Computed values

Within r²SCAN+rVV10, C4H12N2O9SU (C2/m) is found to have a unit cell volume of 1174 Å³, a number of formula units Z of 4 and a volume per atom of 10.12 Å³.
Within r²SCAN+rVV10, C34H20N2O8 (P-1) is found to have a cell volume of 627.8 Å³ and a number of atoms in the cell of 64.
Within DFT (r2SCAN), orthorhombic MgSiN2 (Pna21) is found to have a conventional cell volume of 169.3 Å³ and a number of formula units Z of 4.
Within DFT (r2SCAN), LuGe2O5F (Pnma) is found to have a cell volume of 378.4 Å³ and a number of formula units Z of 4.